{"formula": "Sc2In2AlN5", "sg": "R3m, rhombohedral", "xc": "r2SCAN meta-GGA", "electron band mass [mₑ]": 0.64}
{"formula": "BeGePAs", "sg": "I212121", "xc": "DFT-LDA", "electron band mass [mₑ]": 0.33}
{"formula": "Cd2ZnSnF8", "sg": "Cmmm, orthorhombic", "xc": "r2SCAN meta-GGA", "electron band mass [mₑ]": 0.83}
{"formula": "RhP3O9", "sg": "P-1, triclinic", "xc": "r2SCAN meta-GGA", "electron band mass [mₑ]": 9.30}
{"formula": "CaNi2O4", "sg": "Pbcm, orthorhombic", "xc": "r²SCAN+U", "electron band mass [mₑ]": 0.98}
{"formula": "Bi3SbSe6", "sg": "P21/m", "xc": "r²SCAN+rVV10", "electron band mass [mₑ]": 0.27}
{"formula": "bismuth orthoniobate", "sg": "Cmc21, orthorhombic", "case": "+1.5% (001) biaxial strain, out-of-plane dimension fixed", "xc": "GGA-PBEsol", "electron band mass [mₑ]": 0.85}
{"formula": "NaCu3S2", "sg": "P-3m1, trigonal", "xc": "HLE16", "electron band mass [mₑ]": 0.72}
{"formula": "S2As2O9", "sg": "P21/c, monoclinic", "case": "at a pressure of 0.5 GPa", "xc": "optB88-vdW", "remark": "doubtful: the result may have an error that comes from the set-up or the analysis", "electron band mass [mₑ]": 1.63}
{"formula": "KMgUCl6", "sg": "P-31c, trigonal", "xc": "r²SCAN+U", "electron band mass [mₑ]": 11.00}
{"formula": "Ba2GeAs2", "sg": "P21/c", "xc": "r²SCAN+rVV10", "electron band mass [mₑ]": 0.60}
{"formula": "LaAlO3", "sg": "P-1", "xc": "r2SCAN meta-GGA", "electron band mass [mₑ]": 0.60}